DFT results

With r2SCAN+rVV10, we obtain for Y6SbTe2Se3 (C2/m) a unscreened plasma energy of free electrons of 3.36 eV, a least unscreened plasma energy over polarisations of 2.60 eV, a lowest plasmon of 15.87 eV, a plasmonic quality −ε1/ε2 at 633 nm of 0.23, a sunlight absorbed by an opaque piece of 50 % and a daylight through a 10 nm film of 63 %.